1. Na₃ErCl₆ (P2₁/c): r2SCAN+rVV10 specific heat at constant volume at 298 K 0.529 J/g·K
2. ordered Ba₀.₅Ca₀.₅Te₂ (P4/nbm): r2SCAN+rVV10 specific heat at constant volume at 298 K 0.213 J/g·K
3. TiO(IO₃)₂ (Cmc2₁): r2SCAN+rVV10 specific heat at constant volume at 298 K 0.458 J/g·K
4. CaMg5Sb4 (P-3m1): r2SCAN+rVV10 specific heat at constant volume at 298 K 0.363 J/g·K
5. Cs₂Rb₂ZnBi₂ (R3̄m): r2SCAN+rVV10 specific heat at constant volume at 298 K 0.188 J/g·K
6. AgCdAlTe3 (Cm): r2SCAN+rVV10 specific heat at constant volume at 298 K 0.227 J/g·K
7. Sr₂Cu(OH)₆ (P2₁/c): r2SCAN specific heat at constant volume at 298 K 0.661 J/g·K
8. Rb₂Tl₂PdO₆ (C2/m): r2SCAN specific heat at constant volume at 298 K 0.294 J/g·K
9. GdMoO₄Cl (C2/m): r2SCAN specific heat at constant volume at 298 K 0.392 J/g·K
10. Na₂Tm₂B₂TeO₁₀ (P2₁/c): r2SCAN specific heat at constant volume at 298 K 0.427 J/g·K
11. KNaEuNbO5 (P4/nmm): r2SCAN specific heat at constant volume at 298 K 0.470 J/g·K
12. BaAu₂SiS₄ (I222): r2SCAN+rVV10 specific heat at constant volume at 298 K 0.259 J/g·K
13. CsTbCdSe₃ (Cmcm): r2SCAN+rVV10 specific heat at constant volume at 298 K 0.227 J/g·K
14. SrCa₂BiN (P4/mmm): r2SCAN+rVV10 specific heat at constant volume at 298 K 0.295 J/g·K
15. Y4O4S3 (Amm2): r2SCAN specific heat at constant volume at 298 K 0.446 J/g·K
16. CrVS₃ (P2₁/m): r2SCAN specific heat at constant volume at 298 K 0.549 J/g·K